DFT results

CaPd₃Ga₂ [P6/mmm] by DFT-r2SCAN → Ca-site V_zz 1.08 ×10²¹ V/m², η of the EFG at Ca 0.00, modulus of the calcium nuclear quadrupole coupling e²Qq/h 1.06 MHz, position of the highest-frequency peak in the calcium NQR spectrum 0.228 MHz, Pd-site V_zz -6.19 ×10²¹ V/m², η of the EFG at Pd 0.06
BaSr₃Pt [Pmn2₁] by r2SCAN+rVV10 → Ba-site V_zz -4.32 ×10²¹ V/m², η of the EFG at Ba 0.24, modulus of the barium nuclear quadrupole coupling e²Qq/h 24.7 MHz, position of the highest-frequency peak in the barium NQR spectrum 12.4 MHz
BaSnAsO [P6₃mc] by r2SCAN+rVV10 → Ba-site V_zz 7.14 ×10²¹ V/m², η of the EFG at Ba 0.00, modulus of the barium nuclear quadrupole coupling e²Qq/h 40.7 MHz, position of the highest-frequency peak in the barium NQR spectrum 20.4 MHz, Sn-site V_zz -6.71 ×10²¹ V/m², η of the EFG at Sn 0.00
UHTeI [R3m] by r2SCAN+rVV10 → I-site V_zz 3.93 ×10²¹ V/m², η of the EFG at I 0.00, modulus of the iodine nuclear quadrupole coupling e²Qq/h 65.4 MHz, position of the highest-frequency peak in the iodine NQR spectrum 19.6 MHz
Sc2RuAg2 [I4/mmm] by DFT-r2SCAN → Sc-site V_zz 1.74 ×10²¹ V/m², η of the EFG at Sc 0.00, modulus of the scandium nuclear quadrupole coupling e²Qq/h 9.26 MHz, position of the highest-frequency peak in the scandium NQR spectrum 1.98 MHz, Ru-site V_zz 1.65 ×10²¹ V/m², η of the EFG at Ru 0.00
ZrMn₆Ga₂Sn₄ [P6/mmm] by DFT-r2SCAN → Zr-site V_zz 0.90 ×10²¹ V/m², η of the EFG at Zr 0.00, modulus of the zirconium nuclear quadrupole coupling e²Qq/h 3.84 MHz, position of the highest-frequency peak in the zirconium NQR spectrum 1.15 MHz, Mn-site V_zz -3.18 ×10²¹ V/m², η of the EFG at Mn 0.03
CuNiS₂ [I-42d] by DFT-r2SCAN → Cu-site V_zz 1.63 ×10²¹ V/m², η of the EFG at Cu 0.00, modulus of the copper nuclear quadrupole coupling e²Qq/h 8.67 MHz, position of the highest-frequency peak in the copper NQR spectrum 4.33 MHz, Ni-site V_zz -0.44 ×10²¹ V/m², η of the EFG at Ni 0.00
HgGa₂O₄ [Fd-3m] by DFT-r2SCAN → Hg-site V_zz 0.00 ×10²¹ V/m², Ga-site V_zz -4.33 ×10²¹ V/m², η of the EFG at Ga 0.00, modulus of the gallium nuclear quadrupole coupling e²Qq/h 17.9 MHz, position of the highest-frequency peak in the gallium NQR spectrum 8.96 MHz, O-site V_zz 0.66 ×10²¹ V/m²
Sr₅Ga₂Bi₆ [Pbam] by r2SCAN+rVV10 → Ga-site V_zz 4.34 ×10²¹ V/m², η of the EFG at Ga 0.13, modulus of the gallium nuclear quadrupole coupling e²Qq/h 18.0 MHz, position of the highest-frequency peak in the gallium NQR spectrum 9.01 MHz
Li₁₄Cd₂O₉ [P-3] by DFT-r2SCAN → Cd-site V_zz -8.71 ×10²¹ V/m², η of the EFG at Cd 0.00
SeI2Br6 [C2/c] by r2SCAN+rVV10 → Se-site V_zz -17.2 ×10²¹ V/m², η of the EFG at Se 0.24, I-site V_zz 160 ×10²¹ V/m², η of the EFG at I 0.18, modulus of the iodine nuclear quadrupole coupling e²Qq/h 2666 MHz, position of the highest-frequency peak in the iodine NQR spectrum 794 MHz
Sc₄As₂SeS [P2/m] by DFT-r2SCAN → Se-site V_zz -1.30 ×10²¹ V/m², η of the EFG at Se 0.70, S-site V_zz -0.48 ×10²¹ V/m², η of the EFG at S 0.89, modulus of the sulfur nuclear quadrupole coupling e²Qq/h 0.810 MHz, position of the highest-frequency peak in the sulfur NQR spectrum 0.455 MHz